1. ScZr3Ru4 [Im-3m], (110) surface: r²SCAN surface energy γ 2.38 J/m²